DFT results

Task: estimate the r²SCAN+rVV10 result for YBiTe3 (R3m) (at 600 K).
Answer: median phonon mean free path for heat conduction 17 nm, v$_{median}$ of heat-carrying phonons 1.4 km/s and median τ of heat-carrying phonons 12 ps